Calculations on Sb2Te5 [C2/m, no. 12] with r2SCAN + SOC (remark: The undoped crystal's own electrons and holes change the coefficient by 10 μV/K or more up to 10¹⁹ per cm³ at 600 K and up to 10¹⁹ at 900 K, and the second set's often at heavier doping and lower temperature too. Those values, of which some even have their sign reversed, hang on the gap, and on giving electrons and holes the same relaxation time. r2SCAN usually makes a gap too narrow. HSE06 gives these bands a gap of 0.49 eV) yield an undoped electrical conductivity over relaxation time along the third principal axis at 300 K of 0.0010 ×10¹⁸ per Ω m s, an undoped electrical conductivity over relaxation time along the third principal axis at 600 K of 0.057 ×10¹⁸ per Ω m s and an undoped electrical conductivity over relaxation time along the third principal axis at 900 K of 0.28 ×10¹⁸ per Ω m s.

Calculations on Rh2Al5 [P6_3/mmc, no. 194] with r2SCAN yield a Tc (μ* = 0.10) of 0.00 K and a Tc (μ* = 0.16) of 0.00 K.

Calculations on TlTa(PO4)2 [P-3m1] with r2SCAN yield an average Bader volume of Tl of 31.9 Å^3, an average Bader volume of Ta of 8.8 Å^3, an average Bader volume of P of 2.9 Å^3 and an average Bader volume of O of 16.8 Å^3.

Calculations on a Cr(110) coating on Ni2Si(100) with r2SCAN+rVV10 yield a work of separation (WoS) of 4.35 J/m², a work of adhesion (capped at twice the metal surface energy) of 4.35 J/m², a contact angle θ of 67 degrees and an interface spacing of 1.80 angstrom.